Simulation summary

Within SevenNet-l3i5 (machine-learned potential), YbGa2Al2 [No. 139] is found to have a unit cell volume (Z = 2) of 198.2 Å³. Within SevenNet-l3i5+D3(BJ) (machine-learned potential), InGaSe2 [P63mc] is found to have a unit cell volume of 215.8 Å³, a number of formula units Z of 2 and a volume per atom of 26.97 Å³. TlInZnSiTe4 [I222] was studied in BEEF-vdW, where its unit cell volume (Z = 2) equals 522.2 Å³. Within r²SCAN, Y3Zr2N4 [No. 12] is found to have a cell volume of 275.6 Å³ and a number of atoms in the cell of 18. MgTiPdPt [F-43m] was studied in r²SCAN, where its unit cell volume (16 atoms) equals 249.1 Å³. HfGeSi2O8 [Pm] was studied in PBEsol, where its volume of the unit cell equals 112.3 Å³, its number of formula units Z equals 1 and its volume per atom equals 9.362 Å³. Within r²SCAN, ZrRh2Cu [No. 225] is found to have a unit-cell volume of 240.3 Å³, a number of formula units Z of 4 and a volume per atom of 15.02 Å³. Within r²SCAN, L10 CoPt [No. 123] is found to have a unit cell volume of 26.67 Å³ and a number of formula units Z of 1. Within rev-vdW-DF2, Ge2SSe3 [No. 2] is found to have a volume of the conventional unit cell of 271.3 Å³, a number of formula units Z of 2 and a volume per atom of 22.61 Å³. Within r²SCAN0+SOC, CaPtWO6 [No. 149] is found to have a volume of the conventional unit cell of 115.0 Å³, a number of formula units Z of 1 and a volume per atom of 12.77 Å³. Y2Mn3NiSi4 [P-4m2] was studied in SevenNet-l3i5 (machine-learned potential), where its unit cell volume (Z = 1) equals 155.8 Å³. Within GFN1-xTB (tight binding), SiC [Cm] is found to have a unit cell volume of 275.9 Å³ and a number of formula units Z of 12. CsZnInF6 [P312] was studied in AM05, where its unit cell volume (9 atoms) equals 175.9 Å³. Within MACE-MPA-0 (machine-learned potential), Fe5Ga [Cmmm] is found to have a conventional cell volume of 146.0 Å³, a number of formula units Z of 2 and a volume per atom of 12.16 Å³. K3HSe [No. 221] was studied in r²SCAN+rVV10, where its conventional cell volume (5 atoms) equals 132.3 Å³. Within PBEsol, θ-aluminum oxide is found to have a cell volume V of 188.5 Å³ and a number of atoms in the cell of 20. Within PET-OMAD-S (machine-learned potential), TaV3Pt12 [No. 42] is found to have a unit cell volume (64 atoms) of 935.8 Å³. Within r²SCAN, RbPt2HgTl [No. 47] is found to have a volume of the conventional unit cell of 127.9 Å³ and a number of atoms in the cell of 5. Mg2Zn2S3Se [No. 156] was studied in SevenNet-l3i5 (machine-learned potential), where its unit cell volume equals 180.5 Å³ and its number of formula units Z equals 1. Within r²SCAN+U, manganese(III) carbonate (Mn2(CO3)3) [No. 1] is found to have a unit cell volume (28 atoms) of 362.0 Å³ and a volume per atom of 12.93 Å³. B4 magnesium sulfide was studied in HSE06, where its unit cell volume equals 90.48 Å³ and its number of atoms in the cell equals 4. ordered Ge0.25Si0.75O2 [No. 42] was studied in rigid-ion Morse (force field), where its unit cell volume equals 892.8 Å³, its number of atoms in the cell equals 48 and its volume per atom equals 18.60 Å³. Within M06-SX, strontium oxide (SrO) [No. 194] is found to have a unit-cell volume of 82.86 Å³, a number of formula units Z of 2 and a volume per atom of 20.71 Å³. Within PBEsol, Na4H8InBO8Cl2 [No. 115] is found to have a volume of the conventional unit cell (Z = 1) of 278.6 Å³. Within PBEsol, ZnSi2O5 [No. 63] is found to have a conventional cell volume (32 atoms) of 306.9 Å³. Sn2Nb2O7 [No. 15] was studied in HSE06, where its unit-cell volume (Z = 4) equals 674.1 Å³ and its volume per atom equals 15.32 Å³. plutonium (Pu) [No. 70] was studied in LDA+SOC (remark: doubtful: it relaxed to a cell whose proportions differ from the given one's by over 8%), where its cell volume V equals 133.4 Å³ and its number of atoms in the cell equals 8. Within r²SCAN, zinc gallium selenide (ZnGa2Se4) [No. 227] is found to have a unit-cell volume (56 atoms) of 1220 Å³. Within r²SCAN, Ti4VIr3 [I4/mmm] is found to have a volume of the conventional unit cell of 234.5 Å³ and a number of atoms in the cell of 16. CaMnIrO6 [No. 163] was studied in r²SCAN, where its unit-cell volume equals 219.6 Å³ and its number of atoms in the cell equals 18. Within r²SCAN, In6AsSb5 [No. 25] is found to have a volume of the conventional unit cell of 408.7 Å³ and a number of formula units Z of 1. Within r²SCAN, SnSiO3 [P2/c] is found to have a volume of the conventional unit cell (Z = 12) of 892.2 Å³.